Simulation summary

[r2SCAN] Sr3CaRhO6 (R-3c): unit-cell volume (hexagonal axes, Z = 6) = 934.6 Å³
[PET-OMat-S (machine-learned potential)] ZrNbGa4 (P6/mmm): unit-cell volume = 103.0 Å³, number of atoms in the cell = 6
[PBEsol] RbTlCu2I4 (I222): unit-cell volume (Z = 2) = 583.5 Å³, volume per atom = 36.47 Å³
[r²SCAN+rVV10] MgCN2 (R-3m): unit-cell volume (hexagonal axes) = 129.1 Å³, number of formula units Z = 3
[HSE06] Ti3C2N (P-3m1): unit-cell volume (6 atoms) = 58.49 Å³
[rigid-ion Morse (force field)] GeSiO4 (P-42_1m): unit-cell volume = 106.6 Å³, number of formula units Z = 2, volume per atom = 8.881 Å³
[PBEsol] Fe6Al3InSi6 (P1): unit-cell volume = 197.5 Å³, number of formula units Z = 1
[r²SCAN+SOC] NbSiC (P4/nmm): unit-cell volume (6 atoms) = 71.38 Å³, volume per atom = 11.90 Å³